DFT results

Ba₂BiInSe₅ (Cmc2₁) was studied in r2SCAN+rVV10, where its average QTAIM atomic volume of Ba equals 27.1 Å3, its average QTAIM atomic volume of Bi equals 24.0 Å3, its average QTAIM atomic volume of In equals 20.3 Å3 and its average QTAIM atomic volume of Se equals 34.9 Å3. Ge₃Si₁₃ (P1) was studied in HSE, where its calculated smallest valence-to-conduction band separation at the same k-point equals 1.22 eV and its calculated E_g^SOC equals 1.07 eV. Within HSE03+SOC, LuNi2Si2 (I4/mmm) (-1% uniaxial strain along [100]) is found to have a volume of 14.3 Å³/atom. Within r2SCAN+rVV10 shifted to the HSE06 gap, C₅H₉NS₂ (P1̄) is found to have a n_∞ of 1.79, an optical permittivity ε_opt of 3.22, a real refractive index (589 nm) of 1.84, a long-wavelength birefringence of 0.307, a Δn(589 nm) of 0.356 and an Abbe coefficient of 24. Er₂CoGa₈ (P4/mmm) was studied in r²SCAN, where its ρ × λ (worst axis) equals 28.5 ×10⁻¹⁶ Ω m². TiNbAgAl₅ (P4/mmm) (on the lattice of TiNbCuAl5) was studied in HISS, where its near-Fermi-level density of states (DOS, window half-width ≈ 0.2 eV) equals 0.458 states/eV per atom. Within r²SCAN, CaGa (I4/mmm) is found to have a Fermi-level DOS projected onto Ca 3d orbitals (per eV per Ca atom) of 0.36, a Fermi-level DOS projected onto Ga 4s orbitals (per eV per Ga atom) of 0.024 and a Fermi-level DOS projected onto Ga 4p orbitals (per eV per Ga atom) of 0.56. Within r²SCAN, LaRhPdIn (P3̄m1) is found to have an average QTAIM atomic volume of La of 21.7 Å3, an average QTAIM atomic volume of Rh of 21.8 Å3, an average QTAIM atomic volume of Pd of 22.1 Å3 and an average QTAIM atomic volume of In of 20.9 Å3. Within r2SCAN+rVV10, Rh(111) with a Zr₂Ni(110) overlayer is found to have a work of separation (WoS) of 5.68 J/m2, a minimum interfacial distance of 2.51 Å and a contact potential difference V_CPD of -1.68 eV. Ba₂YCu₂CoO₇ (Pmmm) was studied in r2SCAN+U, where its energy above the convex hull equals 25 meV per atom and its volumetric mass density equals 6.32 g/cm3. Mo₃Zn₃C (Fd3̄m) was studied in r²SCAN, where its bulk modulus B equals 224 GPa. TaIr (P21/m) was studied in r²SCAN, where its optical dielectric constant (real part, 633 nm) equals 7.4 and its imaginary part of the dielectric constant at a wavelength of 633 nm equals 23.